Mo3Si4 (space group I4/mmm) / PET-OMat-S (machine-learned potential) / volume of the conventional unit cell (14 atoms): 194.2 Å³